{"formula": "tantalum cobalt boride (Ta2Co6B)", "sg": "Fm-3m", "xc": "r2SCAN", "unit-cell volume [Å³]": 400.3, "number of formula units Z": 4}
{"formula": "intermetallic TiRh2", "sg": "P2/m", "xc": "HSE06", "unit-cell volume [Å³]": 84.30, "number of formula units Z": 2, "volume per atom [Å³]": 14.05}
{"formula": "Pb2VO2(SeO3)2Cl", "sg": "P2_1", "xc": "PBE0", "unit-cell volume (28 atoms) [Å³]": 457.0, "volume per atom [Å³]": 16.32}
{"formula": "intermetallic PuNi5", "sg": "P6/mmm", "xc": "r2SCAN", "remark": "doubtful", "unit-cell volume (6 atoms) [Å³]": 80.15}
{"formula": "CaBi3", "sg": "Cmcm", "xc": "r2SCAN+rVV10", "unit-cell volume (16 atoms) [Å³]": 502.4}
{"formula": "niobium oxide (NbO2)", "sg": "I4_1/amd", "xc": "PET-OMat-S (machine-learned potential)", "unit-cell volume (Z = 4) [Å³]": 148.3}
{"formula": "BeHg3S4", "sg": "P-43m", "xc": "SevenNet-0 (machine-learned potential)", "unit-cell volume [Å³]": 185.1, "number of atoms in the cell": 8}
{"formula": "SrCu4Si2", "sg": "Cmmm", "xc": "r2SCAN", "unit-cell volume (14 atoms) [Å³]": 219.5}
{"formula": "intermetallic CsRb2", "sg": "Fd-3m", "xc": "r2SCAN", "unit-cell volume [Å³]": 2578, "number of atoms in the cell": 24}
{"formula": "B27 FeB", "xc": "SevenNet-0 (machine-learned potential)", "unit-cell volume [Å³]": 63.82, "number of formula units Z": 4, "volume per atom [Å³]": 7.977}
{"formula": "silver aluminum telluride (AgAlTe2)", "sg": "I-42d", "xc": "PBEsol", "unit-cell volume (16 atoms) [Å³]": 477.9}
{"formula": "rubidium tantalum oxide (Rb3TaO8)", "sg": "I-42m", "xc": "r2SCAN", "unit-cell volume [Å³]": 402.0, "number of formula units Z": 2}
{"formula": "Ga3AlAs4", "sg": "P3m1", "xc": "PET-MAD-S 1.6 (machine-learned potential)", "unit-cell volume [Å³]": 182.9, "number of formula units Z": 1, "volume per atom [Å³]": 22.86}
{"formula": "ZnB2C8N8", "sg": "P-3m1", "xc": "r2SCAN+rVV10", "unit-cell volume [Å³]": 283.5, "number of atoms in the cell": 19}
{"formula": "cesium sodium technetium oxide (CsNaTcO4)", "sg": "I-4", "xc": "r2SCAN+rVV10", "unit-cell volume (Z = 2) [Å³]": 330.5}
{"formula": "Cd2SeSO8", "sg": "Amm2", "xc": "CHGNet 0.3.0+D3(BJ) (machine-learned potential)", "unit-cell volume [Å³]": 330.5, "number of formula units Z": 2}
{"formula": "Li2SnS3", "sg": "Cc", "xc": "r2SCAN+rVV10", "unit-cell volume [Å³]": 523.4, "number of formula units Z": 4}
{"formula": "RbPd2Tl", "sg": "Cmmm", "xc": "r2SCAN", "unit-cell volume (8 atoms) [Å³]": 244.4, "volume per atom [Å³]": 30.55}
{"formula": "La2InGa", "sg": "Fm-3m", "xc": "r2SCAN", "unit-cell volume [Å³]": 464.0, "number of formula units Z": 4, "volume per atom [Å³]": 29.00}
{"formula": "ordered Na0.5Cs0.5SrCl3", "sg": "R3", "xc": "r2SCAN", "unit-cell volume (hexagonal axes, 30 atoms) [Å³]": 993.0}
{"formula": "YPb2PS6", "sg": "Fm-3m", "xc": "PBEsol", "unit-cell volume (40 atoms) [Å³]": 867.0}
{"formula": "strontium aluminum telluride (SrAl2Te4)", "sg": "I422", "xc": "r2SCAN+rVV10", "unit-cell volume (Z = 2) [Å³]": 462.0}
{"formula": "intermetallic CrRh4", "sg": "I4/m", "xc": "r2SCAN", "unit-cell volume [Å³]": 136.4, "number of formula units Z": 2}
{"formula": "PtAuGa", "sg": "P63/mmc", "xc": "PBEsol", "unit-cell volume [Å³]": 93.22, "number of formula units Z": 2}
{"formula": "PbZnSSe", "sg": "R3m", "xc": "vdW-DF-cx", "unit-cell volume (hexagonal axes) [Å³]": 265.2, "number of atoms in the cell": 12, "volume per atom [Å³]": 22.10}
{"formula": "MoNi2Al", "sg": "Fm-3m", "xc": "LDA", "unit-cell volume (16 atoms) [Å³]": 194.3}
{"formula": "Ta2MoO7", "sg": "C2/c", "xc": "r2SCAN+U+rVV10", "unit-cell volume [Å³]": 469.2, "number of formula units Z": 4, "volume per atom [Å³]": 11.73}
{"formula": "intermetallic Fe2Au", "sg": "I4/mmm", "xc": "r2SCAN", "unit-cell volume (Z = 2) [Å³]": 84.00}
{"formula": "AgMgGaSe3", "sg": "Cc", "xc": "r2SCAN+rVV10", "unit-cell volume [Å³]": 600.5, "number of atoms in the cell": 24, "volume per atom [Å³]": 25.02}
{"formula": "intermetallic Cu4Pt", "sg": "C2/m", "xc": "SevenNet-l3i5 (machine-learned potential)", "unit-cell volume (10 atoms) [Å³]": 125.7, "volume per atom [Å³]": 12.57}
{"formula": "aluminum chromium fluoride (AlCrF6)", "sg": "Fm-3m", "xc": "r2SCAN", "unit-cell volume (32 atoms) [Å³]": 405.1}
{"formula": "Li2CdSn", "sg": "Fm-3m", "xc": "r2SCAN+rVV10", "unit-cell volume [Å³]": 292.6, "number of formula units Z": 4, "volume per atom [Å³]": 18.29}